DFT results

Cd2 Hg1 Se3 in Cc, Li-on-Hg substitution (LiHg) by DD-RSH-CAM (remark: further charges may be stable) → (-1/+1) defect level above the top of the valence band 0.15 eV, (-1/+1) defect level below the bottom of the conduction band 1.12 eV
Ag2 S2 Se1 Sn1 in Cmc21, Sb-on-Sn substitution (SbSn) by DD-RSH-CAM (remark: further charges may be stable) → (-1/+1) defect level above the top of the valence band 0.82 eV, (-1/+1) defect level below the bottom of the conduction band 0.53 eV